Computed values

PBEsol run on epsilon-bismuth(III) oxide, uniaxial [100] strain of +2%, laterally clamped finished: median photon energy of the optical transitions = 5.663 eV, E_strained − E_unstrained = 0.271 meV per atom, uniaxial stress (+ tensile, − compressive) = 0.437 GPa